| Crystal | Space group | System | Theory | Remark | Result |
|---|---|---|---|---|---|
| RhPt2Cu | Cmmm, orthorhombic | - | r2SCAN | - | volume 14.0 Å³/atom |
| alpha-quartz-type GaAsO4 | P3121 | Ga on As's site | HSE06 | - | transition level above valence band (-1/-2) 3.17 eV; transition level below conduction band (-1/-2) 2.24 eV |
| TiCo6Al | P4/mmm, tetragonal | - | r2SCAN | - | mean Bader basin volume (Ti) 8.9 Å³; mean Bader basin volume (Co) 13.0 Å³; mean Bader basin volume (Al) 5.4 Å³ |
| AlPO4 | P6222 | (10-10) surface, ending in half a plane of AlP over 2 O, from the bulk band edges | HSE06 | - | surface electron affinity 1.70 eV |
| TmPtAs | P6_3/mmc, hexagonal | - | r2SCAN | - | elastic constant (C11) 236 GPa; elastic constant (C12) 161 GPa; elastic constant (C13) 69.1 GPa; elastic constant (C33) 153 GPa; elastic constant (C44) 49.3 GPa |
| pyrochlore lanthanum hafnate | Fd-3m, cubic | Mg-for-La substitution (Mg_La) | DD-RSH-CAM | - | transition level above valence band (+1/0) 1.41 eV; transition level below conduction band (+1/0) 5.80 eV; transition level above valence band (0/-1) 1.74 eV; transition level below conduction band (0/-1) 5.47 eV |
| vanadium diantimonide | I4/mcm, tetragonal | - | r2SCAN | - | absorption of a small sphere in water (400 to 700 nm) 7.7 μm²/μm³; absorption of a small sphere in water (700 to 1350 nm) 4.1 μm²/μm³ |
| Pt4GaSn | P4/mmm | - | OFR2 | - | density of states within about 0.4 eV of the Fermi level 0.344 states/eV per atom |
| BaMnOsO6 | P312, trigonal | - | PBEsol | doubtful | volume 14.1 Å³/atom |
| Cd3ZnO4 | Pmn2_1, orthorhombic | Li-for-Zn substitution (Li_Zn) | r2SCAN with HSE06 band edges | - | transition level above valence band (+1/-1) 0.25 eV; transition level below conduction band (+1/-1) 1.05 eV |
| amorphous Al2O3-SiO2-Li2O-SrO (molar ratio 39:41.2:8.1:11.8) | - | - | r2SCAN+rVV10 | a learned potential made the glass; this method failed its lab check; its conductivities tend to be low | Allen-Feldman thermal conductivity (600 K) 1.24 W/(m K) |
| C8H7BrO2 | P-1, triclinic | pressurized to 6 GPa | HSE06+D3(BJ) | doubtful | hole mass (harmonic mean over directions) 1.787 m_e |